Within DFT-r2SCAN, Ru₃Mo₃H₅ (P3m1) is found to have a calculated density of 10.26 g/cm^3, a signed distance to the hull of all other phases (positive above) of -8 meV atom⁻¹, a cohesive energy of 4.35 eV atom⁻¹ and a N(EF) of 0.37 per eV per atom.
SnSrNa₂S₄ (I-42m) was studied in r2SCAN+rVV10, where its calculated density equals 3.17 g/cm^3 and its cohesive energy equals 3.85 eV atom⁻¹. As measured, SnSrNa2S4 (trigonal, R3c) has a density of 3.248 g/cm³ (calculated from X-ray cell).
Within DFT-r2SCAN, MnNiSi (Pnma) is found to have a calculated density of 6.55 g/cm^3, a signed distance to the hull of all other phases (positive above) of -73 meV atom⁻¹, a cohesive energy of 4.71 eV atom⁻¹ and a N(EF) of 0.24 per eV per atom.
Ga₂Rh₉La₃Ge₄ (P-62m) was studied in DFT-r2SCAN, where its calculated density equals 9.36 g/cm^3, its signed distance to the hull of all other phases (positive above) equals 2 meV atom⁻¹, its cohesive energy equals 5.45 eV atom⁻¹ and its N(EF) equals 0.41 per eV per atom.
Within r2SCAN+U, Ti₂RbF₇ (P4/mmm) is found to have a calculated density of 3.18 g/cm^3 and a signed distance to the hull of all other phases (positive above) of 23 meV atom⁻¹.
Within r2SCAN+rVV10, InCd₂CuSe₄ (Cm) is found to have a calculated density of 5.69 g/cm^3, a signed distance to the hull of all other phases (positive above) of 28 meV atom⁻¹, a cohesive energy of 3.13 eV atom⁻¹ and a N(EF) of 0.01 per eV per atom.
EuZnSn (Imm2) was studied in r2SCAN+rVV10, where its calculated density equals 7.57 g/cm^3, its signed distance to the hull of all other phases (positive above) equals 50 meV atom⁻¹, its cohesive energy equals 3.12 eV atom⁻¹ and its N(EF) equals 0.49 per eV per atom.
scandium oxyfluoride (I4₁md) was studied in DFT-r2SCAN, where its calculated density equals 3.19 g/cm^3 and its cohesive energy equals 6.51 eV atom⁻¹.
Within DFT-PBE, CuNaSe (P4/nmm) is found to have a calculated density of 4.74 g/cm^3, a signed distance to the hull of all other phases (positive above) of 43 meV atom⁻¹, a cohesive energy of 3.00 eV atom⁻¹ and a N(EF) of 0.00 per eV per atom.
NiTl₂SiSe₄ (I4/mcm) was studied in r2SCAN+rVV10, where its calculated density equals 6.73 g/cm^3, its signed distance to the hull of all other phases (positive above) equals 40 meV atom⁻¹ and its cohesive energy equals 3.62 eV atom⁻¹.
Within r2SCAN+U, SnFe₂CoO₆ (R3) is found to have a calculated density of 5.94 g/cm^3 and a signed distance to the hull of all other phases (positive above) of 48 meV atom⁻¹.
WTiB₂ (Pmma) was studied in DFT-r2SCAN, where its calculated density equals 10.24 g/cm^3, its signed distance to the hull of all other phases (positive above) equals 47 meV atom⁻¹, its cohesive energy equals 7.05 eV atom⁻¹ and its N(EF) equals 0.17 per eV per atom.
Within DFT-r2SCAN, Cd₃Pd₂Ba (P6/mmm) is found to have a calculated density of 8.29 g/cm^3, a cohesive energy of 2.75 eV atom⁻¹ and a N(EF) of 0.60 per eV per atom.
ThAl2 (P63/mmc) was studied in DFT-r2SCAN, where its calculated density equals 7.35 g/cm^3, its signed distance to the hull of all other phases (positive above) equals 44 meV atom⁻¹, its cohesive energy equals 4.83 eV atom⁻¹ and its N(EF) equals 0.56 per eV per atom. Experiment gives ThAl2 (AlB2 type, P6/mmm) a density of 6.84 g/cm³ (powder, experimental density).
HfCoSi (Pnma) was studied in DFT-r2SCAN, where its calculated density equals 10.25 g/cm^3, its signed distance to the hull of all other phases (positive above) equals -50 meV atom⁻¹, its cohesive energy equals 6.06 eV atom⁻¹ and its N(EF) equals 0.40 per eV per atom.
CoRe₆Ge (P-6m2) was studied in DFT-r2SCAN, where its calculated density equals 18.55 g/cm^3, its signed distance to the hull of all other phases (positive above) equals 159 meV atom⁻¹, its cohesive energy equals 6.60 eV atom⁻¹ and its N(EF) equals 0.55 per eV per atom.
TlCsOF₂ (P4/mmm) was studied in DFT-r2SCAN, where its calculated density equals 7.14 g/cm^3 and its cohesive energy equals 3.42 eV atom⁻¹.
Within DFT-r2SCAN, Nb2TcRhAs2 (P21/m) is found to have a calculated density of 9.57 g/cm^3, a signed distance to the hull of all other phases (positive above) of 40 meV atom⁻¹, a cohesive energy of 5.62 eV atom⁻¹ and a N(EF) of 0.36 per eV per atom.
Within DFT-PBE, BaSbF5 (P4/nmm) is found to have a calculated density of 4.64 g/cm^3, a signed distance to the hull of all other phases (positive above) of 34 meV atom⁻¹ and a cohesive energy of 4.49 eV atom⁻¹.
BWO (Aea2) was studied in DFT-r2SCAN, where its calculated density equals 9.23 g/cm^3 and its cohesive energy equals 5.13 eV atom⁻¹. In the lab, Bi2WO6 (Pca21) shows a density of 9.5 g/cm³.
Within r2SCAN+U, Ca4MnO5 (Pmmn) is found to have a calculated density of 3.72 g/cm^3 and a signed distance to the hull of all other phases (positive above) of 14 meV atom⁻¹.
ilmenite sodium antimonate was studied in DFT-r2SCAN, where its calculated density equals 4.94 g/cm^3, its signed distance to the hull of all other phases (positive above) equals -86 meV atom⁻¹ and its cohesive energy equals 4.22 eV atom⁻¹. In experiments on it, the density is 4.95 g/cm³ (brizziite, calculated from X-ray cell).
MnSm₂SbO₇ (Imma) was studied in r2SCAN+U, where its calculated density equals 7.02 g/cm^3 and its signed distance to the hull of all other phases (positive above) equals 12 meV atom⁻¹.
Hg4SeS3 (P-43m) was studied in DFT-PBEsol, where its calculated density equals 7.694 g/cm^3, its mean NN distance equals 2.568 Å, its cell length a equals 5.953 Å, its mean interatomic distance between sulfur and its 4 nearest neighbouring atoms equals 2.557 Å and its mean interatomic distance between selenium and its 4 nearest neighbouring atoms equals 2.641 Å.
FeMnRb₂S₄ (C2) was studied in DFT-r2SCAN, where its calculated density equals 3.09 g/cm^3, its signed distance to the hull of all other phases (positive above) equals 20 meV atom⁻¹, its cohesive energy equals 3.76 eV atom⁻¹ and its N(EF) equals 0.23 per eV per atom.
Within r2SCAN+rVV10, B₅Se₉Cl₃ (P1) is found to have a calculated density of 3.41 g/cm^3 and a cohesive energy of 3.87 eV atom⁻¹.
Within r2SCAN+rVV10, ThTaN3 (Pnma) is found to have a calculated density of 11.61 g/cm^3, a signed distance to the hull of all other phases (positive above) of -196 meV atom⁻¹ and a cohesive energy of 7.60 eV atom⁻¹.
Within r2SCAN+rVV10, Ni₄Bi₃S₃ (P2₁/m) is found to have a calculated density of 8.63 g/cm^3, a cohesive energy of 3.97 eV atom⁻¹ and a N(EF) of 0.342 per eV per atom.
AgCaN (I4/mmm) was studied in r2SCAN+rVV10, where its calculated density equals 4.94 g/cm^3, its signed distance to the hull of all other phases (positive above) equals 120 meV atom⁻¹, its cohesive energy equals 3.88 eV atom⁻¹ and its N(EF) equals 0.03 per eV per atom.
Within r2SCAN+rVV10, RuBaF₆ (R-3) is found to have a calculated density of 5.31 g/cm^3, a signed distance to the hull of all other phases (positive above) of -150 meV atom⁻¹ and a cohesive energy of 4.73 eV atom⁻¹.
Within DFT-r2SCAN, SnAgSeI (P3m1) is found to have a calculated density of 5.76 g/cm^3, a signed distance to the hull of all other phases (positive above) of 81 meV atom⁻¹ and a cohesive energy of 2.78 eV atom⁻¹.
Fe₂Mn₅S₈ (I-4m2) was studied in DFT-r2SCAN, where its calculated density equals 3.37 g/cm^3, its signed distance to the hull of all other phases (positive above) equals 31 meV atom⁻¹ and its cohesive energy equals 4.17 eV atom⁻¹.